First-principles data

antifluorite lithium sulfide, at 10 GPa by PET-OMAD-S (machine-learned potential) => VRH shear modulus G 48.21 GPa, Hill-averaged Young's modulus 121.8 GPa, c11 141.9 GPa, c12 57.39 GPa, c44 52.64 GPa, Poisson's ratio (Voigt–Reuss–Hill average) 0.263
orthorhombic K4ZrTe3Se (Pnma) by r2SCAN+rVV10 with independent particles and HSE06's gap => independent-particle electronic dielectric constant 4.39, Vd 7.6, polarization-dependent absorption edge shift 0.09 eV, theoretical maximum solar cell efficiency for a film 500 nm thick 3.0 %, linear absorption coefficient at a wavelength of 589 nm 0.00 per μm
TaRuSb (F-43m) by r²SCAN => E_form -0.46 eV atom⁻¹
triclinic TlSnSbSe3 (P-1) by r2SCAN+rVV10 => mass density 6.83 g/cm^3, E_hull (compound itself excluded from the hull) 10 meV atom⁻¹, cohesive energy 3.20 eV atom⁻¹
GaAlO3 (R3m) by PBEsol on HSE06 bands + SOC => direction-averaged μe at 300 K 95.53 cm2/V·s, mobility of electrons within the basal plane at T = 300 K 108.8 cm2/V·s, electron mobility along the c axis at 300 K 69.03 cm2/V·s, average electron mobility in the strained plane at 300 K 108.8 cm2/V·s, electron mobility perpendicular to the strained plane at 300 K 69.03 cm2/V·s
OsO2(OH)2 (P21/c) by r²SCAN => mass density 6.37 g/cm^3, E_hull (compound itself excluded from the hull) 93 meV atom⁻¹, cohesive energy 4.41 eV atom⁻¹
rhombohedral NaBa(BH4)2 (R-3m) by r²SCAN => resistivity ρ at 300 K 120.6 μΩ·cm
orthorhombic RbNaSiO3 (Cmce) by r²SCAN => net spin moment 0.00 μB/atom
rhombohedral graphite (C) (R-3m), sheet, 2 layers by non-SCC DFTB+LJ (tight binding) (remark: doubtful: it includes the strain energy of another functional's geometry) => cleavage energy 0.60 J m-2
rhombohedral LiLaSnP2 (R3m) by r²SCAN => net spin moment 0.00 μB/atom
tetragonal HoAgSb2 (P4/nmm) by GGA-PBEsol => spin polarization of the current (negative for minority spin) 0.0 %, largest minus smallest principal plasma frequency 2.73 eV
trigonal TaMo2CN2 (P3m1) by r²SCAN => mean atomic volume 10.4 Å^3/atom